DFT results

Calculations on SSe4Zn5 in R3m with PET-OMat-S (machine-learned potential) yield a lowest zone-center optical phonon frequency (negative if imaginary) of 38.00 cm⁻¹.
Calculations on YWN3 in P21/m with PET-OMAD-S (machine-learned potential) yield an average volume per atom of 15 Å³/atom.
With r²SCAN, we obtain for Cu3HfS2Se2 in Cmm2 an average volume per atom of 22 Å³/atom.
With r²SCAN, we obtain for HfMn4Zn in F-43m (remark: metallic, and in good metals electrons carry most of the heat) a bulk modulus divided by modulus of rigidity of 0.97, a longitudinal sound velocity vL of 4.19 km/s, a shear-wave speed cs of 2.76 km/s, an average elastic wave velocity vm of 3.02 km/s, a θ_Debye of 367 K and a minimum lattice thermal conductivity κ_min of 0.90 W/mK.
With r2SCAN+rVV10, we obtain for AsS in P63mc (remark: doubtful: it includes the strain energy of another functional's geometry) an E_form of 0.4 eV per atom. Experimentally, AsS (realgar (β)) has a formation enthalpy of -30.9 kJ/mol (298 K).
With MACE-MPA-0 (machine-learned potential), we obtain for CNbRuZr in P63mc a bulk modulus B of 194 GPa.
Calculations on Au2Al3 in P-3m1 with PET-OMAD-S (machine-learned potential) yield a lowest zone-center optical phonon frequency (negative if imaginary) of 33.96 cm⁻¹.
Calculations on GaIrNb in P-6m2 with r²SCAN yield a C_abs/V of a small sphere in water (400–700 nm) of 8.8 μm²/μm³ and a C_abs/V of a small sphere in water (700–1350 nm) of 5.1 μm²/μm³.
With r²SCAN, we obtain for CuPdPt4 in P4/mmm a modulus of rigidity (G) of 64.9 GPa, an E-modulus of 178 GPa, a Poisson's ratio of 0.37, a ρ of 18 g/cm³, a bulk modulus −V(∂P/∂V) of 234 GPa and a universal anisotropic index of 0.72.
Calculations on InPtRuZr in F-43m with r²SCAN yield a DOS at the Fermi level of 0.39 per eV per atom.
With PET-OMat-S (machine-learned potential), we obtain for Ga8S8SeTe3 in Pmm2 a Hill-averaged shear modulus GH of 18.09 GPa, a VRH Young's modulus of 43.65 GPa, a highest Gamma-point phonon wavenumber of the calculated cell of 358.7 cm⁻¹, an enthalpy of mixing ΔH_mix from the I41md end members Ga2S2Te and Ga2S2Se of 0.893 meV atom⁻¹, an isotropic Poisson ratio (VRH) of 0.207 and a speed of sound (longitudinal, polycrystalline) of 3.513 km/s.
Calculations on AgZn8 in C2/m with r²SCAN yield an interband imaginary permittivity ε″ at 0.5 eV of 80, an interband imaginary permittivity ε″ at 0.75 eV of 30, an interband imaginary permittivity ε″ at 1 eV of 33, an interband imaginary permittivity ε″ at 1.25 eV of 48, an interband imaginary permittivity ε″ at 1.5 eV of 50 and an interband imaginary permittivity ε″ at 2 eV of 39.
Calculations on Cd2SiO4 in I4/mmm with r²SCAN yield an average volume per atom of 10 Å³/atom.
Calculations on half-Heusler zirconium nickel tin with r²SCAN yield a band-gap shift per unit pressure of 5.9 meV/GPa, a calculated volume deformation potential of the band gap aV of -0.78 eV, a calculated hydrostatic deformation potential of the lowest direct gap (dE/d ln V) of 0.33 eV and a bulk modulus −V(∂P/∂V) of 132 GPa.
With r²SCAN, we obtain for Mo8Ti in I4/mmm an average volume per atom of 16 Å³/atom.
Calculations on an inverse spinel nickel gallate(1 1 0) slab in Imma (top layer half a plane of Ga, then NiGaO4) with r2SCAN+U yield a γ_surf of 1.6 J m-2.
With MVS, we obtain for Ca2O4Pt in Imma a direction-averaged hole mass mh (harmonic mean) of 1.607 m_0.
Calculations on AsO4Zr in Cm with r²SCAN yield a maximum e33 over all directions of 0.34 C m⁻², a longitudinal d_max of 3.1 pC/N, a highest shear-mode piezoelectric charge coefficient of 7.1 pC/N, a hydrostatic piezoelectric strain coefficient (magnitude) of 1.1 pC/N, a highest longitudinal piezoelectric coefficient g of 29.7 mV m/N and a (k_t²)_max of 0.8 %.
Calculations on a Ba0.5Pb0.5Zr0.5Ti0.5O3/LaScO3 heterostructure on a (001) LaScO3 substrate with a dielectric-dependent hybrid+SOC (remark: this method failed a lab check: barrier for electrons) yield a conduction band offset of the second layer with respect to the first layer of 2.11 eV.
Calculations on Al2GaBAs4 in Pmm2 with HSEsol yield a calculated band-gap energy of 1.4 eV.
With r²SCAN, we obtain for MoPtTi2 in P4/mmm a C_abs/V of a small sphere in water (400–700 nm) of 11 μm²/μm³ and a C_abs/V of a small sphere in water (700–1350 nm) of 3.2 μm²/μm³.
With r²SCAN, we obtain for KLiMnS2 in I-4m2 a shortest Li–S bond length of 2.41 Å, a shortest Mn–S bond length of 2.41 Å and a shortest K–S bond length of 3.46 Å.
With r²SCAN, we obtain for NiSi3Zr in Cmmm (remark: metallic, and in good metals electrons carry most of the heat) a bulk modulus divided by modulus of rigidity of 1.56, a longitudinal sound velocity vL of 7.47 km/s, a shear-wave speed cs of 4.39 km/s, an average elastic wave velocity vm of 4.87 km/s, a θ_Debye of 588 K and a minimum lattice thermal conductivity κ_min of 1.5 W/mK.
Calculations on GeRhRuSc in F-43m with r²SCAN yield a modulus of rigidity (G) of 100 GPa, an E-modulus of 257 GPa, a Poisson's ratio of 0.28, a ρ of 9.13 g/cm³, a bulk modulus −V(∂P/∂V) of 199 GPa and a universal anisotropic index of 0.01.
With r2SCAN+rVV10 shifted to the HSE06 gap, we obtain for K3Sc2Se6U in C2/m a calculated E_onset − Eg of 0.02 eV, a threshold energy for direct absorption of 10 per micrometer of 1.31 eV, an absorption coefficient at 589 nm from direct transitions of 3.1 per μm and a photovoltaic efficiency limit of a 0.5 μm film from direct optical transitions of 29.4 %.
Calculations on Al3Ga3P2Sb4 in P3m1 with N12 yield a calculated band-gap energy of 0.0 eV.
With r²SCAN, we obtain for Cu3GaLa3 in Cmcm a Vzz(Ga) of 1.28 ×10²¹ V/m², a Ga-site field-gradient asymmetry parameter of 0.26, an unsigned quadrupole coupling constant (QCC) of Ga of 5.28 MHz and a highest Ga NQR frequency of 2.67 MHz.
With r²SCAN, we obtain for NbTaTi4 in P-1 an average volume per atom of 17 Å³/atom.
Calculations on Au2SnSrZn in C2 with PET-OMat-S (machine-learned potential) yield a Hill-averaged shear modulus GH of 11.36 GPa, a VRH Young's modulus of 31.93 GPa, a highest Gamma-point phonon wavenumber of the calculated cell of 155.1 cm⁻¹, an energy difference ΔE with respect to the I-4m2 ordered configuration of 5.990 meV atom⁻¹, an isotropic Poisson ratio (VRH) of 0.405 and a speed of sound (longitudinal, polycrystalline) of 2.782 km/s.
With PBEsol, we obtain for CrB-type AlHf a ρ of 9.22 g/cm³, an energy relative to competing phases of 18 meV atom⁻¹ and a DOS(EF) of 0.55 per eV per atom. In experiments on it, the density is 8.97 g/cm³ (Bf type, powder, directly measured density).
With r2SCAN+U, we obtain for Mn2O6Te in Pbcm a distance to the convex hull of 0.0 meV atom⁻¹, a ρ of 5.69 g/cm³ and a heat of formation with spin-orbit effects included of -1.656 eV per atom. Experiment gives Mn2O6Te (trirutile, P42/mnm) a density of 5.72 g/cm³ (powder, X-ray density).
With r²SCAN, we obtain for Ag3O6SbZn2 in R-3c a ρ of 7.12 g/cm³, an energy relative to competing phases of -55 meV atom⁻¹ and a cohesive energy of the solid of 3.72 eV per atom.